Calculated properties

Calculations on cubic HgCr₂O₄ [Fd-3m] with DFT-HSE06 yield a calculated minimum direct band gap of 3.13 eV, a bandgap calculated with spin–orbit coupling (SOC) of 2.44 eV and a density of 7.52 g cm⁻³. As measured, HgCr2O4 (Fd-3m) has a density of 7540 kg/m³, or 7.54 g/cm³ (cubic F).

Calculations on hexagonal Ti₂InC [P6₃/mmc] (under 3 GPa) with DFT-PBEsol yield a calculated band gap of 0.00 eV. In experiments on Ti2InC (P63/mmc) at ambient pressure, the band gap is 0 eV (a metal, no gap).

Calculations on tetragonal Np₂Se₄S [P4₂/nmc] with r2SCAN+rVV10 yield a density of 8.67 g cm⁻³, a signed distance to the hull of all other phases (positive above) of -4 meV atom⁻¹, an E_coh of 4.86 eV atom⁻¹ and an electronic DOS g(EF) of 0.75 per eV per atom.

With PBEsol, harmonic, we obtain for tetragonal PrRuGe [P4/nmm] a Ge-sublattice mean force constant with the PBEsol functional of 158 N/m.

Calculations on triclinic SnI₃Cl₃ [P-1] with r2SCAN+rVV10 yield a density of 3.89 g cm⁻³, a signed distance to the hull of all other phases (positive above) of 22 meV atom⁻¹ and an E_coh of 2.36 eV atom⁻¹.

With r2SCAN, we obtain for gallium-doped Si–45% Ge alloy grown at 600 °C with a dopant concentration of 10^20 cm⁻³ (remark: in holes, at the solubility limit) a log₁₀ of the upper limit on doping in cm⁻³ of 20.27.

Calculations on Pt7Sb [Fm-3m] with DFT-PBE yield an enthalpy of formation of -0.09 eV atom⁻¹.

With r2SCAN+D4, we obtain for triclinic (H₂SO₄)₂(N₃S₄)(HSO₄) [P1] a density of 2.14 g cm⁻³ and a signed distance to the hull of all other phases (positive above) of 125 meV atom⁻¹.

With r2SCAN+U, we obtain for gillespite II (BaFeSi₄O₁₀) a calculated minimum direct band gap of 3.71 eV.

Calculations on InTe [R3m] with DFT-r2SCAN yield a magnetization M of 0.00 μB/atom.

With DFT-r2SCAN, we obtain for orthorhombic HfGaSi [Cmcm] a calculated band gap of 0.00 eV.

Calculations on monoclinic NbVO₃(OH) [Cc] with r2SCAN+U yield an enthalpy of formation of -2.39 eV atom⁻¹.

Calculations on tetragonal Ba₂NiFeO₆ [P4/mmm] with DFT-r2SCAN yield an enthalpy of formation of -1.95 eV atom⁻¹.

With DFT-r2SCAN, we obtain for Fe3AlO6 [Pc] an average volume per atom of 10.2 Å^3/atom.

Calculations on monoclinic Ni₄Sb₂O₉ [Cc] with a study of an altermagnet's splitting in HSE06 (with r2SCAN+U's k-mesh correction) (remark: from a coarse k-mesh) yield a HSE06 mean altermagnetic band splitting of 0.028 eV.

Calculations on cubic ZrSc₃Ru₄ [Im-3m] with PET-OMAD-S (machine-learned potential) yield an average volume per atom of 16.0 Å^3/atom.

With DFT-r2SCAN, we obtain for tetragonal SrRu₂Si₂ [I4/mmm] a magnetization M of 0.00 μB/atom.

With DFT-r2SCAN, we obtain for cubic Sc₂BeGa [Fm-3m] an enthalpy of formation of -0.38 eV atom⁻¹.

With phonons alone in r2SCAN, at 300 K, we obtain for rhombohedral Sc₂N [R-3m] an electron mean free path at 300 K of 4.4 nm.

With r2SCAN+rVV10, we obtain for orthorhombic Cs₂NiO₃ [Cmme] an enthalpy of formation of -1.26 eV atom⁻¹.

With r2SCAN+rVV10, we obtain for monoclinic Sn₂Sb₂Se₅ [C2/m] a density of 5.78 g cm⁻³, a signed distance to the hull of all other phases (positive above) of 63 meV atom⁻¹, an E_coh of 3.20 eV atom⁻¹ and an electronic DOS g(EF) of 0.01 per eV per atom.

Calculations on cubic Zr₃BSb [Pm-3m] with DFT-PBE yield a density of 6.78 g cm⁻³, a signed distance to the hull of all other phases (positive above) of 246 meV atom⁻¹, an E_coh of 5.96 eV atom⁻¹ and an electronic DOS g(EF) of 0.71 per eV per atom.

Calculations on AgTaO3 [R-3c] (+1.5% uniaxial strain along [0001]) with DFT-PBEsol yield an average ε∞ of 7.042 and a n∞ (orientational average) of 2.654.

Calculations on rhombohedral TiNbCN [R3m] with DFT-r2SCAN yield a magnetization M of 0.00 μB/atom.